Calculated properties

* NaBSe2 (P3m1): PET-OMAD-S (machine-learned potential) conventional cell volume 82.57 Å³, number of atoms in the cell 4
* wurtzite beryllia (P63mc): r²SCAN conventional cell volume (Z = 2) 27.52 Å³, volume per atom 6.880 Å³
* SrNi4As2 (R-3m): r²SCAN conventional cell volume (hexagonal axes) 325.5 Å³, number of formula units Z 3, volume per atom 15.50 Å³
* Li5CoO4 (P2/c): r²SCAN conventional cell volume (Z = 2) 154.8 Å³